Simulation summary

compound; space group; theory; remark; formation energy [eV/atom]
Li3CrO4; Pmn21; DFT (r2SCAN); -; -2.21
La2Ni2Sn; Immm; DFT (r2SCAN); -; -0.53
NaSnC8; P-3m1; r2SCAN+rVV10; -; -0.01
SrP4O11; C2; DFT (r2SCAN); -; -2.44
Li2GdAlS4; I-42m; DFT (r2SCAN); -; -1.68
NaAuBr4; I4/mcm; r2SCAN+rVV10; -; -0.70
ordered CsI2.5Br0.5; Cm; r2SCAN+rVV10; -; -0.94
BaAl2As2O7; R32; DFT (r2SCAN); -; -2.54
CsSc2AsS2; P-3m1; r2SCAN+rVV10; -; -1.87
CsSnAs; P63mc; r2SCAN+D3(BJ); doubtful: it includes the strain energy of another functional's geometry; -0.48
NaSrB5O9; P1; r2SCAN+rVV10; -; -2.69
ordered Ga0.5Al1.5O3; R3; hybrid DFT (HSE06); -; -2.84
Cs2TiNiH6; P4/mmm; r2SCAN+rVV10; -; -0.08
Ca3BiSb; R-3; DFT (r2SCAN); -; -1.06
ZrAuGa; P-6m2; DFT (r2SCAN); -; -0.68
Hf4Zr3Sn; Pmm2; MACE-MPA-0 (machine-learned potential); -; -0.10